First-principles data

When orthorhombic CuMn2Br6 in Ibam is calculated with r²SCAN+U+rVV10, the V/N is 29.8 A^3/atom.
We ran r2SCAN on orthorhombic Ca2Au3In in Imm2 and found that its V/N is 25.0 A^3/atom.
When CaSc3Rh4 in R-3m is calculated with r2SCAN, the absorption cross section per particle volume (C_abs/V) for a small sphere immersed in water, 400 to 700 nm is 25 μm²/μm³ and the absorption cross section per particle volume (C_abs/V) for a small sphere immersed in water, 700 to 1350 nm is 5.3 μm²/μm³.
We ran r2SCAN on trigonal RbNiO6I in P312 (at the lattice parameters of KNiO6I) and found that its computed band gap is 1.67 eV.
We ran PBEsol on the (100) surface of ZrAuCu in I4mm (8.5 Å film) and found that its vacuum work function is 4.06 eV.
We ran r2SCAN on the (010) surface of MnCu7Al2Si2 in P2/c and found that its vacuum work function is 4.30 eV.
We ran r2SCAN on tetragonal Y2RuAg in P4/mmm and found that its optical reflectivity R at 450 nm is 45 %, its optical reflectivity R at 550 nm is 51 %, its optical reflectivity R at 633 nm is 53 % and its optical reflectivity R at 650 nm is 54 %.
We ran PBEsol on Zn_Co in tetragonal Co8PdS8 in I4/mmm (1 out of 16) and found that its density of electronic states g(E) within roughly 0.4 eV on either side of the Fermi level is 0.569 states/eV per atom.
We ran r²SCAN+U on cubic Fr2RbMoF6 in Fm-3m and found that its heat of formation is -2.98 eV atom⁻¹.
When tetragonal Mg4HfPt15 in P4/mmm is calculated with r2SCAN, the real part of the dielectric constant at a wavelength of 633 nm is 4.8 and the Im(ε) at 633 nm is 27.
When monoclinic K2AgF4 is calculated with r2SCAN, the number of 3p electrons per potassium atom in filled states is 6.0, the mean energy of the filled potassium 3p states measured from the valence band edge is -11.20 eV, the number of 4d electrons per silver atom in filled states is 9.3, the mean energy of the filled silver 4d states measured from the valence band edge is -2.53 eV, the number of 2p electrons per fluorine atom in filled states is 5.7 and the mean energy of the filled fluorine 2p states measured from the valence band edge is -2.74 eV.
We ran r2SCAN on orthorhombic Y2NCl3 in Pbcn and found that its bandgap pressure coefficient αP is -1.1 meV/GPa, its computed V(dE_g/dV) is 0.07 eV, its computed dE_g^dir/d ln V is -0.04 eV and its hydrostatic bulk modulus is 64.0 GPa.
We ran r2SCAN on orthorhombic Ag2BiO3 in Pnn2 and found that its heat of formation is -0.64 eV atom⁻¹.
When monoclinic K2NaRhBr6 in P2_1/c is calculated with r²SCAN+rVV10, the energy above hull (E_hull) is 24 meV atom⁻¹, the cohesive energy Ec is 3.12 eV atom⁻¹ and the mass per unit volume is 3.98 g/cm3.
When the Te 3d core level of ZnTe in F-43m (reference: NiTe2, in space group 164) is calculated with r2SCAN, the electron binding energy with the valence band edge Ev taken as zero is 572.35 eV, the core-level shift is -0.27 eV, the initial-state BE shift is -1.28 eV and the BE shift due to core-hole screening is 1.01 eV.
When orthorhombic Sr4TlSn3 in Pmm2 is calculated with r2SCAN, the number of 6s electrons per thallium atom in filled states is 1.6, the occupied Tl 6s band center relative to the Fermi level is -6.54 eV, the number of 6p electrons per thallium atom in filled states is 2.8, the occupied Tl 6p band center relative to the Fermi level is -1.44 eV, the number of 5s electrons per tin atom in filled states is 1.6 and the occupied Sn 5s band center relative to the Fermi level is -7.17 eV.
When CaMg5P4 in P-3m1 is calculated with HSE06, the computed band gap is 1.95 eV.
When neutral v_Se in tetragonal ScSbSe in P4/nmm (at the Se-rich extreme) is calculated with r2SCAN, the formation energy E_f is 4.55 eV.
We ran r2SCAN on Zr_Si in amorphous N40O20Si40 (⟨…⟩ over sites) (remark: the same calculation in HSE06 failed its lab check in oxides; a learned potential made the glass) and found that its (+1/0) donor level above the valence band is -0.01 eV and its acceptor ionization energy (0/-1) is 2.97 eV.
When Ru2Al3 in I4/mmm is calculated with r2SCAN, the number of 4d electrons per ruthenium atom in filled states is 7.7, the occupied Ru 4d band center relative to the Fermi level is -2.29 eV, the number of 3p electrons per aluminum atom in filled states is 2.0 and the occupied Al 3p band center relative to the Fermi level is -3.94 eV.
Measurements on PbSe (rocksalt, Fm-3m) find a smallest direct gap of 0.29 eV (300 K, direct) and a band gap of 0.26 eV (direct). We ran GW (G0W0@r²SCAN) on orthorhombic PbSe in Cmcm and found that its computed minimum direct energy gap is 1.47 eV, its quasiparticle renormalization factor Z at the VBM is 0.77, its QP weight at the CBM is 0.80, its computed SOC-corrected band gap is 0.99 eV and its computed Eg^dir (with SOC) is 1.03 eV.
We ran r²SCAN with HSE06 band edges on Ge_Ga in tetragonal FeGa3 in P4_2/mnm (Wyckoff 8j, (x, y, z) = (0.34, 0.34, 0.26), defect E_f minimized over growth conditions) and found that its formation energy with the Fermi level at midgap is 0.04 eV.
When Br_Se in orthorhombic Na2PtSe2 in Cmc2_1 (Wyckoff position 4a (0, 0.22, 0.5)) is calculated with r²SCAN with HSE06 band edges, the emission linewidth at 300 K for hole capture by the 0 charge state is 0.40 eV.
We ran r2SCAN on SrPu(BO3)2 in R-3 and found that its DOS effective mass md* of the conduction band is 17 m_e, its NC (300 K) is 1.8e+21 cm^-3, its energy offset of the next same-spin conduction band is 0.47 eV, its exchange splitting between the conduction band minima of the two spin channels is 1.01 eV, its hole mass is 8.4 m_e and its hole density-of-states effective mass is 12 m_e.
When the (001) surface of tetragonal EuPd2Si2 in I4/mmm (a half-occupied layer of Eu termination above Si) is calculated with r2SCAN, the outward shift δz of outer Eu atoms with respect to mid-slab is -0.15 Å.
When Cu8Zn3Si in P1 is calculated with r2SCAN, the partial DOS of Cu 3d states at EF per eV and Cu atom is 0.080, the partial DOS of Zn 3d states at EF per eV and Zn atom is 0.007 and the partial DOS of Si 3p states at EF per eV and Si atom is 0.41.
We ran r2SCAN on orthorhombic CaIrSb in Pnma and found that its DOS at EF with SOC is 0.50 per eV per atom.
When tetragonal Sc4ZrAl5 in P4/mmm is calculated with r2SCAN, the electronic DOS at the Fermi energy is 0.49 per eV per atom.
When Si_Ga substitutional defect at the interface between Au(001) and β-Ga2O3(100) (2.83×10¹⁴/cm²) is calculated with HSE06 (remark: the Fermi level reaches a band edge; a lone dopant may differ; an idealized interface; the same calculation in r2SCAN failed its lab check on Si and Ge), the electron Schottky barrier height shift, doped minus undoped is -0.50 eV.
When triclinic C12H12N2Te2 in P-1 is calculated with r²SCAN+rVV10, the number of 2p electrons per carbon atom in filled states is 2.8, the mean energy of the filled carbon 2p states measured from the valence band edge is -5.74 eV, the number of 1s electrons per hydrogen atom in filled states is 0.7, the mean energy of the filled hydrogen 1s states measured from the valence band edge is -6.40 eV, the number of 2p electrons per nitrogen atom in filled states is 3.4 and the mean energy of the filled nitrogen 2p states measured from the valence band edge is -4.62 eV.
When the (11-20) surface of rhombohedral AlBAs2 in R3m (t_film = 9.2 Å) is calculated with PBEsol, the E_vac − E_CBM is 4.61 eV.
We ran r²SCAN+DMFT at 600 K with J = 0.41 eV and a fixed double counting, paramagnetic on tetragonal ThFeCH in P4_2/mmc (j: 0.41, double counting: fixed, bands: r2scan, kelvin: 600) and found that its energy gap from paramagnetic DMFT is 0.0 eV, its DMFT mass enhancement is 1.39, its coefficient of the T-linear electronic heat capacity per formula unit in DMFT is 6.6 mJ/(mol K²), its maximum persistent local magnetic moment along one axis in the paramagnetic state (DMFT) is 0.30 μ_B and its largest instantaneous local magnetic moment along one axis from DMFT is 1.63 μ_B.